Calculated properties

When Hf$_2$O$_8$TaW (Cmmm) is calculated with SevenNet-l3i5 (machine-learned potential), the volume of the conventional unit cell (24 atoms) is 304.4 Å³ and the volume per atom is 12.68 Å³. When Cu$_2$F$_8$Ti (C2/m) is calculated with r²SCAN+U+rVV10, the volume of the conventional unit cell (Z = 2) is 258.9 Å³ and the volume per atom is 11.77 Å³. When MoSc$_2$Tc$_3$ (P6$_3$/mmc) is calculated with r2SCAN meta-GGA, the volume of the conventional unit cell (12 atoms) is 205.2 Å³. When AsLi$_8$Si (P$\bar{3}$m1) is calculated with DFT (PBE), the volume of the conventional unit cell is 316.0 Å³, the number of atoms in the cell is 20 and the volume per atom is 15.80 Å³.